Simulation summary

DFT (r2SCAN) gives SrAu₂P₄ [Fddd] a vibrational Helmholtz free energy at 50 K of 37 meV per atom, a vibrational Helmholtz free energy at 100 K of 32 meV per atom, a vibrational Helmholtz free energy at 200 K of 10 meV per atom, a vibrational Helmholtz free energy at 298 K of -21 meV per atom, a vibrational Helmholtz free energy at 600 K of -158 meV per atom and a vibrational Helmholtz free energy at 1000 K of -397 meV per atom.

an optimally tuned hybrid (PBE-based) gives Zn₄O₃Te [I-42m] a tuned short-range Fock exchange fraction α of 35.4 % and a WF spread Ω for the orbital used to tune the hybrid of 2.64 Å².

r2SCAN+DMFT at 600 K with a fixed double counting gives TbMn₄Si₂ [P4₂/mnm] (double counting: fixed, bands: r2scan, kelvin: 600, wavelength: 730) (remark: 4f levels left out) an energy gap of the paramagnetic phase in the DMFT optical-response calculation of 0.0 eV, a reflectance at a wavelength of 730 nm from dynamical mean-field theory of 58 %, a DMFT absorption coefficient at 730 nm of 61.4 per μm, an optical spectral weight ratio SW_DMFT/SW_band (0.5 eV cutoff) of 84 %, a solar absorptance α_s of the smooth metallic surface (DMFT) of 43 % and a visible light transmittance of a 10 nm metal film (DMFT) of 26 %.

DFT (r2SCAN) predicts that CaGa₂O₄ [Fd-3m] has a VB1–VB2 splitting of 0.00 eV.

DD-RSH-CAM predicts that interstitial H in RbNbO3 [P4mm] (remark: further charges may be stable) has a transition level ε(+/-) measured from the VBM of 4.36 eV and a transition level ε(+/-) measured down from the CBM of 0.25 eV.

r2SCAN+U predicts that CuNiFe₄O₈ [C2/m] has a vibrational Helmholtz free energy at 50 K of 66 meV per atom, a vibrational Helmholtz free energy at 100 K of 65 meV per atom, a vibrational Helmholtz free energy at 200 K of 58 meV per atom, a vibrational Helmholtz free energy at 298 K of 43 meV per atom, a vibrational Helmholtz free energy at 600 K of -39 meV per atom and a vibrational Helmholtz free energy at 1000 K of -203 meV per atom.

r2SCAN+rVV10 predicts that hexagonal LaCl₃ has a shear modulus of 19.4 GPa, a Young's modulus E of 49.7 GPa, a transverse contraction ratio of 0.28, a density of 3.87 g/cm³, a hydrostatic bulk modulus of 36.6 GPa and a universal anisotropic index of 0.70. Experimentally, LaCl3 (P63/m) has a density of 3.79 g/cm³ (hexagonal) and a bulk modulus of 30.1 GPa.

DFT (r2SCAN) gives Sc6SnSe3S2 [C2/m] a R at λ = 450 nm of 31 %, a R at λ = 550 nm of 39 %, a R at λ = 633 nm of 43 % and a R at λ = 650 nm of 43 %.